## Y2RuPdZn (space group #44), lattice fixed to that of Y2RuNiZn
GGA-PBEsol results
min. optical phonon freq. at Γ (imag. as negative): 108.8 cm⁻¹

## SbGaF6 (space group R-3), on the lattice of SbAlF6
GGA-PBEsol results
min. optical phonon freq. at Γ (imag. as negative): 111.5 cm⁻¹

## RbCdSbBr3Cl3 (space group #1), uniaxial [100] strain of +1.6%
GGA-PBEsol results
min. optical phonon freq. at Γ (imag. as negative): 23.97 cm⁻¹
ε∞ (isotropic average): 3.481
static refractive index n(0) averaged over directions: 1.866

## MgScRu (space group #189)
MACE-MPA-0 (machine-learned potential) results
min. optical phonon freq. at Γ (imag. as negative): 66.04 cm⁻¹